Computed values

HSE06 run on Mn2BiSmSi2O10 (C2, No. 5) finished: mean altermagnetic spin-splitting energy calculated with the HSE06 hybrid functional = 0.053 eV
r2SCAN run on intermetallic SrCu6Ga4 (P-6m2, No. 187) finished: spectral width of the hyperbolic regime = 0.00 eV, mean imaginary part of the interband dielectric function from 800 to 2500 nm = 47
r2SCAN run on intermetallic Ca3Ag2In (Cmmm, No. 65) finished: PDOS(EF) of calcium 3d orbitals per eV per atom of Ca = 0.44, PDOS(EF) of silver 4d orbitals per eV per atom of Ag = 0.026, PDOS(EF) of indium 5s orbitals per eV per atom of In = 0.036, PDOS(EF) of indium 5p orbitals per eV per atom of In = 0.65
r2SCAN run on intermetallic Sr2Zn3Al4Sn (P-4m2, No. 115) finished: 3d-projected electron count per Zn site in the occupied bands = 9.9, occupied Zn 3d band center relative to the Fermi level = -7.55 eV, 3p-projected electron count per Al site in the occupied bands = 2.8, occupied Al 3p band center relative to the Fermi level = -2.67 eV, 5s-projected electron count per Sn site in the occupied bands = 1.3, occupied Sn 5s band center relative to the Fermi level = -8.12 eV
r2SCAN+rVV10 with HSE06 band edges run on Rb2YScTe4 (rubidium yttrium scandium telluride) (P2/m, No. 10), Mn atom occupying a Sc lattice site finished: 300 K emission peak width (FWHM) for capture of a CBM electron by the 0 charge state = 0.31 eV
r2SCAN run on intermetallic Nd2Cu2Cd (Cmmm, No. 65) finished: elastic shear modulus = 18.1 GPa, E-modulus = 49.5 GPa, transverse contraction ratio = 0.37, theoretical density = 7.64 g/cm^3, bulk modulus = 60.4 GPa, universal anisotropy index A^U = 1.2
HSE06 run on Cs2In3 (I4/mmm) finished: theoretical band-gap energy = 0.18 eV
r2SCAN with HSE06 band edges run on CaCu2S2 (P-3m1), F on S's site finished: (+/-) defect level above the top of the valence band = 1.74 eV, (+/-) defect level below the bottom of the conduction band = 0.68 eV
r2SCAN run on Y2Fe3Ir2B4 (yttrium iron iridium boride) (Fmmm, No. 69) finished: Fe–B nearest-neighbor distance = 2.00 Å, Ir–B nearest-neighbor distance = 2.21 Å, Y–B nearest-neighbor distance = 2.78 Å
r2SCAN+rVV10 run on Rb8O3Cl2 (C2/m, No. 12) finished: mean atomic volume = 33.5 Å^3/atom
HSE06 run on Ca3SrSiGe (P1, No. 1) finished: theoretical band-gap energy = 0.82 eV
r2SCAN run on K2TeClF5 (P21/c) finished: m*_DOS (electrons) = 3.7 m0, effective conduction band density of states (300 K) = 1.8e+20 cm⁻³, energy offset of the second conduction band from the first = 0.00 eV, hole mass = 37 m0, hole DOS mass mdh = 17 m0, effective DOS Nv (T = 300 K) = 1.8e+21 cm⁻³
r2SCAN run on Mn3RhS6 (manganese rhodium sulfide) (R-3, No. 148) finished: electric field gradient Vzz at Rh = -1.65 ×10²¹ V/m², ηQ(Rh) = 0.73, electric field gradient Vzz at S = 6.87 ×10²¹ V/m², ηQ(S) = 0.16, absolute value of the nuclear quadrupole coupling constant of sulfur = 11.5 MHz, position of the highest-frequency peak in the sulfur NQR spectrum = 5.79 MHz
r2SCAN run on TiCu6GeSe8 (F-43m, No. 216) finished: mean Bader atomic volume of copper = 14.7 Å³, mean Bader atomic volume of titanium = 11.5 Å³, mean Bader atomic volume of germanium = 16.9 Å³, mean Bader atomic volume of selenium = 28.0 Å³
r2SCAN run on CsB7O10(OH)2 (C2/c) finished: first-order pressure coefficient of the electronic gap = 97.8 meV/GPa, theoretical band gap volume deformation potential = -3.29 eV, theoretical direct-gap volume deformation potential aV = -3.20 eV, bulk modulus = 33.6 GPa
Boltzmann equation in the hybrid HSE06 run on ZnGa2GeN4 (Pmn21), temperature: 300 finished: average lattice thermal conductivity at 300 K from the Boltzmann transport equation (HSE06) = 92.12 W/m-K, κL along the lowest-κL direction (HSE06, 300 K) = 90.0 W/m-K, max-to-min anisotropy ratio of the phonon thermal conductivity at 300 K from HSE06 BTE calculations = 1.05, HSE06-BTE average phonon linewidth normalized by frequency at 300 K = 0.45 %, relative coherence contribution to the lattice thermal conductivity at 300 K (BTE, HSE06) = 0.25 %
r2SCAN run on YbSeO3Cl (Pnma, No. 62), for T = 300 K finished: median mean free path of heat carriers = 13 nm, thermal-conductivity-weighted median phonon group velocity = 2.2 km/s, median lifetime of heat-carrying phonons = 4.7 ps
r2SCAN+rVV10 run on amorphous Si63Y37 oxide (remark: a learned potential made the glass) finished: harmonic lattice specific heat CV at 100 K = 0.228 J/g·K, harmonic lattice specific heat CV at 150 K = 0.348 J/g·K, harmonic lattice specific heat CV at 200 K = 0.443 J/g·K, harmonic lattice specific heat CV at 250 K = 0.519 J/g·K, harmonic lattice specific heat CV at 300 K = 0.580 J/g·K, harmonic lattice specific heat CV at 400 K = 0.669 J/g·K
r2SCAN+rVV10 run on intermetallic BaGaBi3 (Pmn21, No. 31) finished: perceptual lightness L* = 76, CIELAB a* (+ red, − green) = -1, CIELAB b* = 0.00, metric chroma C*ab = 1
HSE06 run on Ti2Hf4Si3Ge (Amm2, No. 38) finished: E_f = -0.83 eV/atom
HSE06 run on AgCuO2 (I4122) finished: theoretical band-gap energy = 1.44 eV
r2SCAN+U run on KGeWO5 (C2/c, No. 15) finished: E_above_hull = 52 meV per atom, theoretical density = 5.73 g/cm^3
r2SCAN+U run on CaNiP2O7 (P21/c) finished: ΔE to next VB (same spin) = 0.05 eV
r2SCAN+rVV10 run on Cu(100)/HfSi2(001), fit 4 finished: work of separation = 3.02 J/m2, d_min (film–substrate) = 2.22 Å, contact potential difference (CPD) = 0.127 eV